Calculated properties

DFT-LDA predicts that K2TaNbO6 (space group P4/mmm) has a unit cell volume of 123.5 Å³ and a number of atoms in the cell of 10.

DFT (PBEsol) gives Tl2PdF6 (space group #225) a unit cell volume of 620.7 Å³ and a number of atoms in the cell of 36.

DFT (PBE) gives Pd4Al3Pb (space group R3) a unit cell volume (hexagonal axes, Z = 3) of 394.1 Å³.

r2SCAN meta-GGA gives Sc3Al2B2 (space group Cmmm) a unit cell volume of 211.4 Å³, a number of formula units Z of 2 and a volume per atom of 15.10 Å³.